{"formula": "zinc-blende SiGe", "xc": "PW91", "cell volume [Å³]": 176.4, "number of formula units Z": 4, "volume per atom [Å³]": 22.05}
{"formula": "InAlSb2", "sg": "R-3m", "xc": "LDA", "cell volume (hexagonal axes) [Å³]": 300.7, "number of formula units Z": 3}
{"formula": "Hf2ZrS4Te2", "sg": "C2/m, no. 12", "xc": "PET-OMAD-S+D3(BJ) (machine-learned potential)", "volume of the conventional unit cell [Å³]": 415.6, "number of formula units Z": 2}
{"formula": "FeSi-type RhSn", "xc": "PET-MAD-S 1.6 (machine-learned potential)", "conventional cell volume (Z = 4) [Å³]": 136.5, "volume per atom [Å³]": 17.06}
{"formula": "Sr2NbN3", "sg": "Cmc2_1, no. 36", "xc": "r²SCAN", "unit cell volume [Å³]": 451.2, "number of atoms in the cell": 24, "volume per atom [Å³]": 18.80}
{"formula": "MgAuZn2", "sg": "Pmmn", "xc": "r²SCAN", "unit cell volume (Z = 2) [Å³]": 126.2}
{"formula": "La4FeSb2Se10", "sg": "Pbcm, no. 57", "xc": "r2SCAN+D3", "remark": "D3 may have made this false", "unit-cell volume [Å³]": 1712, "number of atoms in the cell": 68}
{"formula": "Sr2Au3Si", "sg": "Pmm2", "xc": "HSE", "cell volume V (Z = 1) [Å³]": 149.9, "volume per atom [Å³]": 24.98}
{"formula": "Te2I (ditellurium iodide)", "sg": "P4/mmm, no. 123", "xc": "r2SCAN+rVV10", "unit cell volume [Å³]": 100.6, "number of formula units Z": 1}
{"formula": "MnZn3", "sg": "P6_3/mmc, no. 194", "xc": "GGA-PBE", "volume of the conventional unit cell (Z = 2) [Å³]": 113.1}
{"formula": "Tl2Te5", "sg": "I4/m, no. 87", "xc": "GGA-PBEsol", "unit-cell volume (14 atoms) [Å³]": 467.9}
{"formula": "SrO2", "sg": "I4/mmm", "xc": "optB88-vdW", "unit-cell volume (6 atoms) [Å³]": 85.71}
{"formula": "PbMg2Se2Te", "sg": "P3m1, no. 156", "xc": "GGA-PBEsol", "conventional cell volume (6 atoms) [Å³]": 147.8, "volume per atom [Å³]": 24.64}
{"formula": "CaHF (calcium hydride fluoride)", "sg": "P-43m, no. 215", "xc": "SCAN+rVV10", "unit-cell volume [Å³]": 159.4, "number of formula units Z": 4}
{"formula": "RbKBaSnI6", "sg": "R3, no. 146", "xc": "r²SCAN", "volume of the unit cell (hexagonal axes) [Å³]": 1510, "number of atoms in the cell": 30}
{"formula": "Ag2ZrV5Te8", "sg": "P-1, no. 2", "xc": "r²SCAN", "volume of the conventional unit cell (32 atoms) [Å³]": 809.0}
{"formula": "Ru3Sb2TeS3", "sg": "Pc, no. 7", "xc": "GGA-PBE", "unit cell volume [Å³]": 344.7, "number of atoms in the cell": 18, "volume per atom [Å³]": 19.15}
{"formula": "LaAgSb2", "sg": "P4/nmm, no. 129", "xc": "GGA-PBEsol", "unit cell volume [Å³]": 204.1, "number of atoms in the cell": 8}
{"formula": "In3AlAs4", "sg": "R3m, no. 160", "xc": "GGA-PBE", "conventional cell volume (hexagonal axes) [Å³]": 672.5, "number of formula units Z": 3}
{"formula": "Ba2PbSn3O9", "sg": "P4/mmm, no. 123", "xc": "PET-MAD-S 1.6 (machine-learned potential)", "cell volume V [Å³]": 208.7, "number of formula units Z": 1, "volume per atom [Å³]": 13.91}
{"formula": "Mn3Ga2", "sg": "I4/mmm, no. 139", "xc": "r²SCAN", "unit cell volume [Å³]": 142.2, "number of atoms in the cell": 10}
{"formula": "VMoSe3Te", "sg": "Imm2", "xc": "rev-vdW-DF2", "unit cell volume (Z = 4) [Å³]": 516.3}
{"formula": "EuVO4", "sg": "I41/amd", "xc": "rev-vdW-DF2", "unit cell volume (24 atoms) [Å³]": 338.6}
{"formula": "HgFeAl4Se8", "sg": "F-43m", "xc": "PET-OMat-S (machine-learned potential)", "volume of the conventional unit cell [Å³]": 1271, "number of atoms in the cell": 56, "volume per atom [Å³]": 22.70}
{"formula": "wurtzite BP", "sg": "P63mc", "xc": "r2SCAN+rVV10", "unit-cell volume (Z = 2) [Å³]": 46.52}
{"formula": "PtPd2NiSi4", "sg": "Pm", "xc": "PET-OMat-S (machine-learned potential)", "unit cell volume (Z = 1) [Å³]": 115.4}
{"formula": "YIr2Ga2", "sg": "I4/mmm, no. 139", "xc": "HSE", "volume of the unit cell [Å³]": 177.4, "number of atoms in the cell": 10, "volume per atom [Å³]": 17.74}
{"formula": "Cs2ZnGeTe4", "sg": "I-42m, no. 121", "xc": "GGA-PBEsol", "cell volume (Z = 2) [Å³]": 568.8}
{"formula": "simple cubic germanium", "sg": "Pm-3m, no. 221", "xc": "GFN1-xTB (tight binding)", "unit cell volume [Å³]": 19.93, "number of atoms in the cell": 1}
{"formula": "LiAl5S8", "sg": "P-4, no. 81", "xc": "r²SCAN", "volume of the conventional unit cell (14 atoms) [Å³]": 291.6}
{"formula": "CdSe (cadmium selenide)", "sg": "Fm-3m, no. 225", "xc": "GGA-PBEsol", "unit cell volume (8 atoms) [Å³]": 179.0, "volume per atom [Å³]": 22.37}
{"formula": "PtAgCu", "sg": "I4mm", "xc": "HSE", "cell volume V [Å³]": 88.84, "number of formula units Z": 2}